First-principles data

| crystal | symmetry | theory | remark | result |
|---|---|---|---|---|
| Hf2MoSi2 | P4/mbm | r2SCAN meta-GGA | - | unit cell volume (Z = 2) 165.9 Å³; volume per atom 16.59 Å³ |
| Ba2MnSe4 | Fmmm | DFT (PBEsol) | not the ground state | unit cell volume 749.2 Å³; number of formula units Z 4 |
| GeSi2 | Imm2 | DFT (PBEsol) | - | unit cell volume (12 atoms) 251.9 Å³ |
| ScGaO3 | Pna2_1 | r2SCAN meta-GGA | - | unit cell volume (40 atoms) 452.4 Å³ |